Simulation summary

- B3NP2 (Imm2): LDA volume of the unit cell (12 atoms) 112.9 Å³, volume per atom 9.410 Å³
- NaAgAl2S4 (I-4): HSEsol volume of the unit cell 343.7 Å³, number of formula units Z 2
- Cu2CdSnS2Se2 (C2): PBEsol volume of the unit cell 356.5 Å³, number of atoms in the cell 16
- La2MgO2 (I4/mmm): HSE06 volume of the unit cell 237.7 Å³, number of formula units Z 2
- Dy2Se3 (Pnma): r2SCAN volume of the unit cell 489.0 Å³, number of atoms in the cell 20, volume per atom 24.45 Å³
- zircon-type LuVO4 (I4_1/amd): PBEsol+U volume of the unit cell 306.5 Å³, number of formula units Z 4
- Ga3AlP4 (P-4m2): GFN1-xTB (tight binding) volume of the unit cell 177.9 Å³, number of formula units Z 1, volume per atom 22.24 Å³
- ScAuIn5 (P4/mmm): PBEsol volume of the unit cell (7 atoms) 160.2 Å³, volume per atom 22.88 Å³
- W2O5 (P-1): r2SCAN volume of the unit cell (14 atoms) 162.7 Å³
- Cu4SnSiS6 (Cm): PBEsol volume of the unit cell 438.4 Å³, number of atoms in the cell 24
- Lu2GaScO6 (P-6m2): LDA volume of the unit cell (10 atoms) 121.3 Å³
- BaCaCu2Ag2 (P-3m1): HSE06 volume of the unit cell 150.3 Å³, number of atoms in the cell 6
- Mn2ZnAs2 (P-3m1): r2SCAN+rVV10 volume of the unit cell 96.00 Å³, number of formula units Z 1
- Nb5Mo3 (P4/mmm): WC volume of the unit cell 133.0 Å³, number of atoms in the cell 8, volume per atom 16.63 Å³
- LaRh2As2 (P4/nmm): PBE volume of the unit cell 188.6 Å³, number of atoms in the cell 10
- Na2NbSbO6 (R3): r2SCAN volume of the unit cell (hexagonal axes, Z = 3) 388.5 Å³